First-principles data

Compound  Symmetry  System  Functional  Remark  Result
Ag2In2TeSe3  C2  Sn on In's site, in the growth that favours it most  r²SCAN+rVV10 with HSE06 band edges  -  defect formation energy with E_F halfway between the VBM and CBM 0.34 eV
tetragonal Rb6Mn2CrCl12  I4/mmm  -  hybrid DFT (HSE06)  -  magnitude of the largest Mn magnetic moment within atomic spheres 4.49 μ_B; magnitude of the largest Cr magnetic moment within atomic spheres 3.49 μ_B
NaInSe2  R-3m  -  DFT (r2SCAN)  -  average on-site harmonic force constant for sodium 27 N/m; average on-site harmonic force constant for indium 96 N/m; average on-site harmonic force constant for selenium 85 N/m
trigonal HfZrNbTe6  P3m1  -  rVV10  -  lowest optical phonon frequency at Γ (imaginary shown as negative) 20.41 cm⁻¹
monoclinic Ag2Mn3V3O12  C2/c  -  r²SCAN+U  without LO-TO splitting  maximum zone-center phonon frequency (no LO-TO splitting) 873 cm⁻¹
monoclinic Pd2CuAu4  C2/m  -  DFT (r2SCAN)  -  shear modulus G 35.5 GPa; Young's modulus of elasticity 99.4 GPa; transverse contraction ratio 0.40; crystallographic density D_x 15.8 g/cm^3; bulk modulus of elasticity 164 GPa; elastic anisotropy (universal index) 1.3
CaPd2Al  R-3m  -  DFT (r2SCAN)  -  real part of the dielectric constant at a wavelength of 633 nm -4.5; imaginary part of the dielectric function at 633 nm 3.2
zircon-type tantalum orthoborate  -  -  hybrid DFT (HSE06)  -  theoretical E_g^dir 5.29 eV